Computed values

Formula  Space group  Theory  Result
Ba5O4Te  Immm  DFT (r2SCAN)  unit-cell volume 514.6 Å³; number of formula units Z 2
Tl<sub>2</sub>U<sub>3</sub>Se<sub>6</sub>  No. 12  r2SCAN+rVV10  unit-cell volume 699.2 Å³; number of formula units Z 2
GeTiO<sub>3</sub>  No. 148  HISS  unit-cell volume (hexagonal axes) 447.8 Å³; number of formula units Z 6
Hf<sub>2</sub>Zr<sub>3</sub>Ir<sub>3</sub>S  No. 193  DFT (r2SCAN)  unit-cell volume (Z = 2) 329.0 Å³
AuCuSnBi  No. 10  MACE-MPA-0 (machine-learned potential)  unit-cell volume 182.9 Å³; number of formula units Z 2
ordered Cd<sub>0.5</sub>Hg<sub>0.5</sub>O  No. 166  DFT (PBEsol)  unit-cell volume (hexagonal axes, 12 atoms) 194.9 Å³; volume per atom 16.24 Å³
Cu<sub>4</sub>TiS<sub>4</sub>  No. 121  r2SCAN+rVV10  unit-cell volume (Z = 4) 610.2 Å³; volume per atom 16.95 Å³
KNdO2  R-3m  DFT (PBEsol)  unit-cell volume (hexagonal axes) 202.7 Å³; number of formula units Z 3; volume per atom 16.89 Å³